DFT results

crystal, symmetry, system, functional, remark, energy of defect formation with the Fermi level at the gap centre [eV]
kermesite (antimony oxysulfide), -, "antimony-site vacancy, Wyckoff 2i, x = 0.33, y = 0.85, z = 0.59, growth conditions giving the defect its lowest formation energy", r2SCAN+rVV10 with HSE06 band edges, further charges may be stable, 1.54
Cd2SnSiAs4, I-4, "Li on Cd's site, site 2c at 0 0.5 0.25, in the growth that favours it most", r2SCAN+rVV10 with HSE06 band edges, -, 0.32
Cu2Al2Te3Se, C2, "Cu vacancy, in the growth that favours it most", r2SCAN+rVV10 with HSE06 band edges, -, -0.27
CuZn₃InS₅, #1, "zinc-site cobalt, Wyckoff 1a (0.0, 0.2, 0.4), at the chemical potential limit that most favors the defect", r2SCAN with HSE06 band edges, further charges may be stable, 0.02
perovskite strontium hafnium sulfide, #62, "sulfur-site chlorine, Wyckoff position 4c at (0.48, 0.25, 0.59), growth conditions giving the defect its lowest formation energy", r2SCAN with HSE06 band edges, -, -0.38
InGeSe, #166, "selenium-site bromine, growth conditions giving the lowest defect formation energy", r2SCAN+rVV10 with HSE06 band edges, -, 0.60
wurtz-stannite Li₂CdSiS₄, -, "cadmium-site vacancy, growth conditions giving the lowest defect formation energy", r2SCAN with HSE06 band edges, further charges may be stable, 1.30
InP (indium phosphide), -, "phosphorus-site boron, growth conditions giving the lowest defect formation energy", r2SCAN+rVV10 with HSE06 band edges, further charges may be stable, 2.92